Calculated properties

CoGaSn in I4/mmm, No. 139 by DFT (r2SCAN) -> formation energy from the elements 0.0 eV per atom
Gd4Ni3Bi8 in P-4m2, No. 115 by DFT (r2SCAN) -> net magnetization 0.0 μ_B/atom
TiRuP in P-62m, (10-10) surface, 5.4 Å film by hybrid DFT (HSE06) -> density of states within about 0.2 eV of the Fermi energy 0.602 states/eV per atom
Nb2CSb2 in R-3m, No. 166 by r2SCAN+rVV10 -> imaginary part of the interband dielectric function at 3 eV 20, imaginary part of the interband dielectric function at 5 eV 7.8
ScAsO4 in Cmcm, No. 63, (001)-oriented surface, half a plane of Sc termination above O, from the bulk band edges by DFT (r2SCAN) -> surface EA 2.5 eV
MgSnO2(OH)2 in C2/m by hybrid DFT (HSE06) -> calculated minimum vertical gap between the valence and conduction bands 5.11 eV
In3Ga4P5As2 in R3m, No. 160, Si_Ga center (site 3 of 4), 1 in 12 by DFT (PBEsol) (remark: doubtful: it relaxed to a cell whose proportions differ from the given one's by over 8%) -> net μ_spin per cell 0.110 μ_B, max. atomic spin moment ms 0.009 μ_B
Li2CaPuS4 in I-4m2 by DFT (r2SCAN) -> me* (DOS) 19 m_e, CB effective density of states at 300 K 2.2e+21 cm^-3, energy offset of the next same-spin conduction band 0.00 eV, hole effective mass 4.2 m_e, density of states effective mass of holes 5.1 m_e, valence band effective density of states Nv at 300 K 2.9e+20 cm^-3
BaPdPu2S4 in Cmcm, No. 63 by DFT (r2SCAN) -> V/N 24 A^3/atom
CaMg5Ga2 in Immm, No. 71 by DFT (r2SCAN) -> critical temperature for superconductivity with Coulomb parameter μ* = 0.10 0.10 K, critical temperature for superconductivity with Coulomb parameter μ* = 0.16 0.00 K
C10H10CdCl2N2S2 in Fdd2, No. 43 by r2SCAN+rVV10 -> Bader volume averaged over N sites 13.1 Å³, Bader volume averaged over H sites 5.5 Å³, Bader volume averaged over Cd sites 19.1 Å³, Bader volume averaged over C sites 10.8 Å³, Bader volume averaged over S sites 29.9 Å³, Bader volume averaged over Cl sites 35.6 Å³
ScNiGa4 in P21/m, Cd substituting for Ga (2-fold site), 1 in 16 by GAM (remark: doubtful: it includes the strain energy of another functional's geometry) -> ΔE_sub 0.9 eV
Ba2SeH2 in I4/mmm, on the lattice of Sr2SeH2 by hybrid DFT (HSE06) -> calculated direct band gap 2.921 eV
ordered Ga0.5Al1.5O3 in P-1, No. 2, hole trapped by its own lattice distortion by DFT (r2SCAN) -> trapping energy 0.67 eV, level energy relative to the VBM (E − E_VBM) 2.00 eV, strain energy of the distorted lattice 1.33 eV
OsBiSe in P21/c, No. 14 by WC -> calculated electronic band gap 0.5 eV
ZrTa3Nb4 in P4/mmm, No. 123, neutral v_Ta center (site 2 of 3), 32-atom cell, from the pure elements by SevenNet-l3i5 (machine-learned potential) -> energy of formation 3.0 eV
HfTe in P4/nmm, No. 129 by r2SCAN+rVV10 -> mass per unit volume 10.27 g/cm^3, energy above the convex hull of competing phases 12 meV per atom, cohesive energy 5.40 eV per atom, N(EF) 0.56 per eV per atom
Ni2RhSb in P4/mmm, No. 123 by DFT (r2SCAN) -> bulk elastic modulus 201 GPa
ordered YNi2Sn0.5Ge1.5 in P-4m2, No. 115 by DFT (r2SCAN) -> elastic stiffness constant C11 201 GPa, elastic stiffness constant C12 66.4 GPa, elastic stiffness constant C13 109 GPa, elastic stiffness constant C33 177 GPa, elastic stiffness constant C44 54.0 GPa, elastic stiffness constant C66 46.5 GPa
CoNi in Pnma, No. 62 by r2SCAN + SOC -> magnetic polarization J (spin only) 1.41 T [expt.: Co0.5Ni0.5 (alloy, Fm-3m): saturation moment per atom = 1.14 μB]
Tl3PdF6 in I4/m, No. 87 by DFT (r2SCAN) -> formation energy from the elements -1.8 eV per atom
BaPdPtIn5 in Imm2 by DFT (r2SCAN) -> unscreened plasma frequency 4.37 eV, r.m.s. Fermi speed 8.17 ×10⁵ m/s, bulk resistivity × electron mean free path 22.3 ×10⁻¹⁶ Ω m², minimum plasma energy ħω_p 3.70 eV, largest principal value of ωp 5.01 eV, ρλ product along the best axis 17.2 ×10⁻¹⁶ Ω m²
NaSc(CN2)2 in Pbcn, No. 60 by DFT (r2SCAN) -> unsigned quadrupole coupling constant (QCC) of Sc 3.60 MHz, highest-frequency Sc NQR line 0.713 MHz, EFG Vzz (C) -4.13 ×10²¹ V/m², carbon electric field gradient (EFG) asymmetry parameter 0.02
C12H8CdN2O4S in P-421m, No. 113 by r2SCAN+rVV10 -> formation energy from the elements -0.2 eV per atom
YPO4(100) [I41/amd] on top of Ge2As2Te5(0001) [P-3m1] by r2SCAN+rVV10 with HSE06 band edges -> valence band discontinuity ΔEv (positive if higher in YPO4) -3.90 eV, conduction band discontinuity ΔEc (positive if higher in YPO4) 3.52 eV
CaPdPtGe2 in P4/nmm, (100) surface, 4.3 Å film by hybrid DFT (HSE06) (remark: doubtful) -> density of states within about 0.2 eV of the Fermi energy 0.328 states/eV per atom
YAg7Al5 in Imm2 by DFT (r2SCAN) -> product of resistivity and electron mean free path along the least favourable axis 20.2 ×10⁻¹⁶ Ω m²
Ni2RuIr in Cm by DFT (r2SCAN) -> product of resistivity and electron mean free path along the least favourable axis 14.9 ×10⁻¹⁶ Ω m²
ordered Sn0.75Ge0.25Te in R3m, No. 160, free carriers (electrons) by HSE06 + SOC -> S (300 K, doping 1e+18 cm⁻³) -261 μV/K, S (300 K, doping 1e+19 cm⁻³) -131 μV/K, S (300 K, doping 1e+20 cm⁻³) -81 μV/K, S (300 K, doping 1e+21 cm⁻³) -45 μV/K
amorphous 75.6ZnO·20.7HfO2·3.6Ga2O3 by r2SCAN+rVV10 (remark: a learned potential made the glass) -> harmonic lattice specific heat CV at 100 K 0.195 J/(g K), harmonic lattice specific heat CV at 150 K 0.274 J/(g K), harmonic lattice specific heat CV at 200 K 0.334 J/(g K), harmonic lattice specific heat CV at 250 K 0.377 J/(g K), harmonic lattice specific heat CV at 300 K 0.408 J/(g K), harmonic lattice specific heat CV at 400 K 0.447 J/(g K)
BaSnGe3O9 in P-6c2, No. 188 by DFT (r2SCAN) (remark: signs depend on the cell's orientation) -> second harmonic generation (SHG) coefficient d22 0.28 pm/V
ScHfCu2 in Fm-3m by DFT (r2SCAN) -> V/N 17 A^3/atom